KNiGa2(PO4)3·2H2O [C2/c, no. 15] by r²SCAN+U shifted to the HSE06 gap => refractive index at long wavelengths 1.59, electronic permittivity 2.54, refractive index at 589 nm 1.61, birefringence at long wavelengths 0.029, birefringence at 589 nm 0.030, Abbe number 72
cubic ScPt$_3$(100) contact on cubic RbCaF$_3$(100) by r²SCAN+rVV10 with HSE06 band edges (remark: this method failed a lab check: a barrier's change between two metals on one substrate) => electron barrier 2.06 eV, hole barrier 6.66 eV
Ta$_2$AlC MAX phase, +2.4% biaxial (10$\bar{1}$0) strain at constant perpendicular cell length by DFT-PBEsol => density of states within about 0.2 eV of the Fermi level 0.364 states/eV per atom, energy relative to the unstrained cell 23.35 meV/atom, mean in-plane stress, positive in tension 10.24 GPa
Nd2NCl3 [Pbcn], (110) surface, ending in half a plane of Cl over Cl, from the bulk band edges by DFT-r2SCAN (remark: 4f levels left out) => surface electron affinity 2.54 eV
LaPdSi [P63/mmc] by PET-MAD-S 1.6 (machine-learned potential) => elastic constant C44 28.07 GPa, Poisson's ratio (Hill average) 0.358, longitudinal speed of sound in a polycrystal 4.136 km/s, transverse speed of sound in a polycrystal 1.942 km/s, elastic Debye temperature 231.1 K
La$_2$MgRh$_3$Sb$_4$ [No. 115] by DFT-r2SCAN => field gradient Vzz (La) 3.27 ×10²¹ V/m², field gradient's asymmetry (La) 0.44, quadrupole coupling size (La) 16.3 MHz, highest NQR line (La) 3.42 MHz, field gradient Vzz (Mg) -0.30 ×10²¹ V/m², field gradient's asymmetry (Mg) 0.00
CaLaIn$_2$ [No. 123] by DFT-r2SCAN => field gradient Vzz (Ca) 0.62 ×10²¹ V/m², field gradient's asymmetry (Ca) 0.00, quadrupole coupling size (Ca) 0.617 MHz, highest NQR line (Ca) 0.132 MHz, field gradient Vzz (La) -6.71 ×10²¹ V/m², field gradient's asymmetry (La) 0.00
antimony selenobromide [No. 160] by r²SCAN+D3(BJ) => lowest optical phonon at the zone centre (negative if imaginary) 74.38 cm⁻¹
antiperovskite Sm$_3$AlC by DFT-r2SCAN => shear modulus 55.5 GPa, Young's modulus 133 GPa, Poisson ratio 0.20, density 6.46 g/cm³, hydrostatic bulk modulus 73.3 GPa, universal anisotropy index 0.01
Co$_2$MnAl [No. 123] by DFT-r2SCAN => states at the Fermi level 0.43 per eV per atom
HfPtZn$_2$ [No. 63] by DFT-r2SCAN => electrons per atom (filled shells, Hf 5d) 3.3, band centre from the Fermi level (filled shells, Hf 5d) -2.51 eV, electrons per atom (filled shells, Pt 5d) 9.1, band centre from the Fermi level (filled shells, Pt 5d) -3.87 eV, electrons per atom (filled shells, Zn 3d) 9.9, band centre from the Fermi level (filled shells, Zn 3d) -7.46 eV
Sr3In2SnGe [Imm2] by SevenNet-l3i5 (machine-learned potential) => lowest optical phonon at the zone centre (negative if imaginary) 19.36 cm⁻¹
(010)-oriented CsZn2HP2O8 surface [Cmce, no. 64], terminated by half a layer of CsH over O by DFT-r2SCAN => outer atoms move out from slab middle (Cs) -0.38 Å, outer atoms move out from slab middle (H) -0.80 Å
HfWO$_4$ [No. 13] by DFT-r2SCAN => formation energy -2.77 eV/atom
CdZn2Te3 [Cmc21], (100) surface, 13.1 Å film by DFT-HSE06 => surface electron affinity 3.36 eV
EuCuSF [No. 129] by DFT-r2SCAN => isochoric specific heat at 298 K 0.349 J/(g K)
hexagonal BaAg$_5$(0001) contact on hexagonal MoSe$_2$(0001) by r²SCAN+rVV10 with HSE06 band edges (remark: this method failed a lab check: a barrier's change between two metals on one substrate) => electron barrier 0.363 eV, hole barrier 1.04 eV
Rb$_{10}$Au$_4$O$_3$ [No. 139] by DFT-r2SCAN => formation energy -0.70 eV/atom
Y$_6$FeIn$_2$ [No. 189], Ga at the In position (Ga$_{\mathrm{In}}$), 1 out of 6 by DFT-r2SCAN => density of states within about 0.4 eV of the Fermi level 0.813 states/eV per atom, spin polarisation near the Fermi level 26.83 %, net spin moment of the cell 3.812 μB, largest spin moment on one atom 2.677 μB
Ag$_2$AlSnS$_4$ [No. 82] by DFT-HSE06 => sizes of the largest moments within atomic spheres (Sn) 0.15 μB, sizes of the largest moments within atomic spheres (S) 0.12 μB
α-MnMoO4-type CrVO4 [C2/m], at 600 K by r²SCAN+U => cubic forces at classical thermal displacements percent of harmonic 19, four phonon percent of heat carrying phonons scattering 17, tunnelling percent of conductivity 17
Au$_2$O(SeO$_3$)$_2$ [No. 32], valence-band holes by HSE06+SOC (remark: The holes are so heavy that they may hop rather than move in bands, which the calculation assumes) => Seebeck coefficient at 300 K (doping 1e+18 per cm³) 785 μV/K, Seebeck coefficient at 300 K (doping 1e+19 per cm³) 587 μV/K, Seebeck coefficient at 300 K (doping 1e+20 per cm³) 388 μV/K, Seebeck coefficient at 300 K (doping 1e+21 per cm³) 191 μV/K
Ca$_2$Ni$_4$Ge$_3$Sb [No. 115] by DFT-r2SCAN => absorption of a small sphere in water (400 to 700 nm) 26 μm²/μm³, absorption of a small sphere in water (700 to 1350 nm) 5.6 μm²/μm³
Tl$_3$GaBr$_6$ [No. 36] by r²SCAN+rVV10 => volume 36.5 Å³/atom